We ran DFT-r2SCAN on the Y-Au-Zn compound YAu₂Zn₂ (I4/mmm) and found that its interband ε2 (0.5 eV) is 73, its interband ε2 (0.75 eV) is 29, its interband ε2 (1 eV) is 20, its interband ε2 (1.25 eV) is 23, its interband ε2 (1.5 eV) is 18 and its interband ε2 (2 eV) is 7.2.